Calculated properties

According to r2SCAN meta-GGA, Ba2 H1 Mn2 P3 (space group Cmcm, orthorhombic) has a volume of 23.4 Å³ per atom.
According to r2SCAN+rVV10, Br12 Po1 Sr7 (space group R$\bar{3}$, rhombohedral) has a nearest neighbours (Sr–Br) of 3.00 Å and a nearest neighbours (Sr–Po) of 3.34 Å.
According to r2SCAN meta-GGA, Mg3PtIn (space group Pmmn) has an energy of formation of -0.48 eV per atom.
According to r2SCAN shifted to the HSE06 gap, Li1 Na3 S6 Zr2 (space group C2/m, monoclinic) has a computed onset above band gap of 0.55 eV, an onset of direct absorption at 10 per μm of 3.21 eV, a direct absorption at 589 nm of 0.00 per μm and an efficiency of an ideal solar cell 0.5 μm thick by direct absorption of 3.3 %.
According to r2SCAN meta-GGA, C1 Ru1 Zr1 (space group P$\bar{6}$2m, hexagonal) has a states at the Fermi level per eV per atom of its element (Zr 4d) of 0.44, a states at the Fermi level per eV per atom of its element (Ru 4d) of 0.68 and a states at the Fermi level per eV per atom of its element (C 2p) of 0.14.
At the r2SCAN meta-GGA level, B1 P1 Si2 (space group I$\bar{4}$2d, tetragonal) (absolute temperature 600 K) shows a frequency below which heat is carried (50%) of 131 cm-1 and a frequency below which heat is carried (90%) of 272 cm-1.
At the r2SCAN meta-GGA level, Ag1 Au1 Se1 Si1 Sr1 Te3 (space group P1, triclinic) shows a hole mass (harmonic mean over directions) of 0.314 m_e.
At the r2SCAN+rVV10 level, GaAs(110) grown on KCl(100) shows a work of separation of 0.20 J/m², a shortest distance across of 2.43 Å and an interface dipole of 1.09 eV.